| crystal | space group | method | result |
|---|---|---|---|
| CuPt-ordered Ga2PAs | R3m | r²SCAN+D3(BJ) | volume of the conventional unit cell (hexagonal axes) 256.9 Å³; number of formula units Z 3 |
| monoclinic Br2ClHK4 | P2/m, No. 10 | r2SCAN | cell volume V (Z = 1) 256.0 Å³ |
| NiCrF5 | C2/c | r2SCAN | unit cell volume 339.8 Å³; number of atoms in the cell 28; volume per atom 12.14 Å³ |
| orthorhombic ordered Cs0.5Rb1.5PtH2 | Amm2, No. 38 | HISS | volume of the conventional unit cell (20 atoms) 486.3 Å³; volume per atom 24.31 Å³ |
| body-centered cubic strontium | - | PET-OMAD-S (machine-learned potential) | volume of the unit cell 102.1 Å³; number of atoms in the cell 2 |
| orthorhombic B2VW | Amm2, No. 38 | r2SCAN | cell volume V (8 atoms) 77.50 Å³; volume per atom 9.687 Å³ |
| NiPt | C2/m | EAM (force field) | cell volume V 100.8 Å³; number of formula units Z 4 |
| W7Re | P-4m2 | PBE | volume of the conventional unit cell 129.1 Å³; number of atoms in the cell 8 |
| tetragonal ordered In0.75Ga0.25As0.75Sb0.25 | P4/mmm, No. 123 | LDA | volume of the conventional unit cell (8 atoms) 178.9 Å³ |
| rhombohedral F12HfWZr2 | R-3m, No. 166 | LDA | volume of the conventional unit cell (hexagonal axes, Z = 3) 788.4 Å³ |
| triclinic C13H13NO3S | P-1, No. 2 | r²SCAN+rVV10 | cell volume V (62 atoms) 582.8 Å³ |
| cubic AuHfZn2 | Fm-3m, No. 225 | HSE06 | conventional cell volume 264.4 Å³; number of formula units Z 4 |
| rhombohedral AsPSb2 | R3m, No. 160 | SevenNet-l3i5 (machine-learned potential) | unit cell volume (hexagonal axes, 12 atoms) 377.4 Å³; volume per atom 31.45 Å³ |
| KGeAsSe3 | P21/m | r²SCAN+rVV10 | cell volume V (Z = 2) 320.4 Å³; volume per atom 26.70 Å³ |
| tetragonal Ru2Si2Y | I4/mmm, No. 139 | PBEsol | volume of the conventional unit cell 162.6 Å³; number of atoms in the cell 10 |
| tetragonal NNb2Si | P4/mmm, No. 123 | PBE | unit cell volume 55.98 Å³; number of formula units Z 1 |
| La3P2 | C2/m | r²SCAN+D3(BJ)-ATM | conventional cell volume 319.2 Å³; number of formula units Z 2 |
| hexagonal SiSn | P63mc, No. 186 | r2SCAN | volume of the unit cell 108.7 Å³; number of formula units Z 2 |
| AlB2-type holmium diboride | - | r2SCAN | unit-cell volume 35.53 Å³; number of atoms in the cell 3 |
| rhombohedral EuN2V | R-3m, No. 166 | PBE | conventional cell volume (hexagonal axes) 139.4 Å³; number of atoms in the cell 12 |
| orthorhombic Al2PtTh | Cmcm, No. 63 | r²SCAN+SOC | unit cell volume (16 atoms) 322.3 Å³; volume per atom 20.14 Å³ |
| inverse Heusler CoMn2Si | F-43m, No. 216 | r2SCAN | cell volume V (16 atoms) 179.2 Å³ |
| monoclinic AlC2LiN4 | C2/m, No. 12 | r²SCAN+rVV10 | volume of the conventional unit cell (Z = 2) 154.2 Å³ |
| Cs2NaAlF6 | Fm-3m | PBEsol | unit cell volume (40 atoms) 631.2 Å³ |
| trigonal Cu2LaLiP2 | P-3m1, No. 164 | PBEsol | volume of the conventional unit cell (6 atoms) 93.61 Å³ |
| Sr2W3O8 | C2/m | r2SCAN | conventional cell volume 347.6 Å³; number of atoms in the cell 26 |
| orthorhombic Ag2BaS4Sn | I222, No. 23 | SCAN | unit-cell volume 404.6 Å³; number of atoms in the cell 16; volume per atom 25.29 Å³ |
| hexagonal CrH | P63/mmc | BEEF-vdW | unit-cell volume (4 atoms) 27.00 Å³; volume per atom 6.750 Å³ |
| hexagonal B2CaPt6 | P6/mmm, No. 191 | HSE06 | unit cell volume (9 atoms) 146.1 Å³ |
| rutile-type zirconia | - | r2SCAN | cell volume V (Z = 2) 77.18 Å³ |
| hexagonal Hg7Na | P-6m2, No. 187 | r2SCAN | cell volume V (8 atoms) 206.1 Å³ |
| tetragonal CuTe2Y | I-42d, No. 122 | PET-MAD-S 1.6 (machine-learned potential) | cell volume (16 atoms) 529.1 Å³ |